{"formula": "Na2MnS3", "sg": "C2/m", "xc": "r²SCAN", "Neel temperature [K]": 65, "mean field temperature [K]": 120, "Curie Weiss temperature [K]": -29, "magnon bandwidth [meV]": 25, "fastest magnon speed [km/s]": 9.7}
{"formula": "YCuSnTe2Se", "sg": "Cmcm, orthorhombic", "xc": "r2SCAN+rVV10", "field gradient Vzz (Sn) [×10²¹ V/m²]": -4.03, "field gradient's asymmetry (Sn)": 0.91, "field gradient Vzz (Te) [×10²¹ V/m²]": -7.34, "field gradient's asymmetry (Te)": 0.60, "field gradient Vzz (Se) [×10²¹ V/m²]": -14.5, "field gradient's asymmetry (Se)": 0.49}
{"formula": "Sr2MgAu", "sg": "P4/mmm, tetragonal", "xc": "HSE06", "remark": "doubtful: it includes the strain energy of another functional's geometry", "formation energy [eV per atom]": -0.34}
{"formula": "CeV2O6(IO3)", "sg": "Pbcm, orthorhombic", "xc": "r²SCAN", "electrons per atom (filled shells, I 5p)": 2.0, "band centre from the valence band top (filled shells, I 5p) [eV]": -7.50, "electrons per atom (filled shells, O 2p)": 4.7, "band centre from the valence band top (filled shells, O 2p) [eV]": -4.74}
{"formula": "BaTaSbO6", "sg": "P-31c, trigonal", "case": "free carriers (electrons)", "xc": "r2SCAN + SOC", "highest power factor over relaxation time (300 K) [×10¹⁰ W/(m K² s)]": 9.8, "highest power factor over relaxation time (600 K) [×10¹⁰ W/(m K² s)]": 19, "highest power factor over relaxation time (900 K) [×10¹⁰ W/(m K² s)]": 26}
{"formula": "Y6ZnGe2S14(10-10) surface", "sg": "P3, trigonal", "case": "S termination above S and Y, from the bulk band edges", "xc": "r²SCAN", "surface electron affinity [eV]": 3.77}
{"formula": "Mo6Co7", "sg": "R-3m, rhombohedral", "case": "uniaxial strain ∥ [0001]: +2.4%", "xc": "PBEsol", "density of states within about 0.4 eV of the Fermi level [states/eV per atom]": 1.228, "spin polarisation near the Fermi level [%]": -4.60, "largest spin moment on one atom [μB]": 0.930, "energy relative to the unstrained cell [meV/atom]": 9.461, "uniaxial stress, positive in tension [GPa]": 10.25}
{"formula": "Ba(AsF6)F", "sg": "P-1", "case": "F vacancy, site 2i at 0.29 0.58 0.6, in the growth that favours it most", "xc": "r2SCAN with HSE06 band edges", "remark": "further charges may be stable", "formation energy with Fermi level in mid gap [eV]": 0.15}
{"formula": "LuScSi2O7", "sg": "C2/m", "case": "random alloy", "xc": "HSE06", "computed band gap with spin-orbit coupling [eV]": 6.39, "computed least direct gap [eV]": 6.65, "computed gap bowing [eV]": 1.81, "bowing with spin-orbit coupling [eV]": 1.99}
{"formula": "KZn2Po2", "sg": "P1", "xc": "r²SCAN", "formation energy [eV per atom]": -0.51}
{"formula": "CrPt3Si2", "sg": "P-62m", "xc": "r²SCAN", "shear modulus [GPa]": 70, "Young's modulus [GPa]": 187}
{"formula": "AuCrTe2", "sg": "Cm, monoclinic", "case": "with the lattice vectors of AgCrTe2", "xc": "PBEsol", "density of states within about 0.4 eV of the Fermi level [states/eV per atom]": 0.362, "largest spin moment on one atom [μB]": 2.740}
{"formula": "MnCr3O8", "sg": "Cmc21, orthorhombic", "xc": "r2SCAN+U shifted to the HSE06 gap", "refractive index at 589 nm (along a)": 3.15, "refractive index at 589 nm (along b)": 3.94, "refractive index at 589 nm (along c)": 2.91}
{"formula": "ZrPt3Al2", "sg": "P63/mmc, hexagonal", "xc": "r²SCAN", "plasma frequency [eV]": 4.12, "rms Fermi velocity [×10⁵ m/s]": 5.56, "resistivity times mean free path [×10⁻¹⁶ Ω m²]": 17.1, "lowest plasma frequency [eV]": 3.41, "highest plasma frequency [eV]": 4.43, "resistivity times mean free path along best axis [×10⁻¹⁶ Ω m²]": 15.5}
{"formula": "MgIrO4", "sg": "P21/c", "case": "neutral O vacancy, O-rich", "xc": "r²SCAN", "formation energy [eV]": 1.96}
{"formula": "KSr2AsO", "sg": "P4/mmm, tetragonal", "xc": "LDA", "electron effective mass [electron masses]": 0.14}